Computed values

Task: estimate the r²SCAN+rVV10 result for In2S3 (Cmc21) (at 300 K).
Answer: lattice thermal conductivity κL in the a direction 4.2 W/(m·K), phonon thermal conductivity along b 1.1 W/(m·K) and lattice thermal conductivity along the c axis 4.3 W/(m·K)

Q: What does r2SCAN give for VSi2 deposited on ZnS (001)?
A: The energy per unit interface area is 1.57 J m⁻².

Task: estimate the r²SCAN+rVV10 result for a cubic Si (111)/hexagonal Si3N4 (0001) junction.
Answer: separation work 2.95 J m⁻² and smallest cross-interface atomic separation 1.84 Å

Task: estimate the r²SCAN+rVV10 result for V2SeS3 (C2/m, #12).
Answer: single-layer work function Φ 5.61 eV, net magnetic moment of the monolayer 2.04 μB per formula unit, layer thickness between outermost atomic planes 3.17 Å, bulk interlayer spacing 6.06 Å and shortest distance between atoms in adjacent layers 3.57 Å